Computed values

Compound	Symmetry	Theory	Result
NiTi2O6	P4_2/mnm	DFT-r2SCAN	unit cell volume (Z = 2) 176.9 Å³
Zr3Ni3Sb4	I-43d	DFT-PBE	unit cell volume 759.6 Å³; number of formula units Z 4